At the r2SCAN meta-GGA level, a dilute Mn solute in Co2Ta9S6 (space group P-62m) (remark: it replaces Co) shows a heat of solution at saturation of 0.34 eV, a change of volume of 0.9 Å³ per solute atom and a solute moment of 0.6 μB.
According to r2SCAN meta-GGA, a dilute Co solute in TiRu3O8 (space group Immm) (remark: it replaces Ti) has a heat of solution at saturation of 0.22 eV, a change of volume of -5.1 Å³ per solute atom and a solute moment of 0.1 μB.
At the r2SCAN+rVV10 level, a dilute nitrogen atom occupying an oxygen lattice site (NO) in α-SnO (space group P4/nmm) shows a heat of solution at saturation of 0.34 eV and a change of volume of -5.1 Å³ per solute atom.
At the r2SCAN meta-GGA level, a dilute In solute in La3Ni3Zn (space group Cmcm) (remark: it replaces Zn) shows a heat of solution at saturation of 0.80 eV and a change of volume of 10.2 Å³ per solute atom.